Compound  Symmetry  Functional  Result
In3YSb2Te6  #8  hybrid DFT (HSE06)  cell volume (Z = 2) 826.7 Å³
NaSr2TlCl6  #146  DFT (PBEsol)  cell volume (hexagonal axes, 30 atoms) 922.7 Å³; volume per atom 30.76 Å³
BaFeO3  #140  r²SCAN+U  cell volume (Z = 4) 249.2 Å³
Mg4FeO5  #12  r²SCAN+U  cell volume 380.0 Å³; number of atoms in the cell 40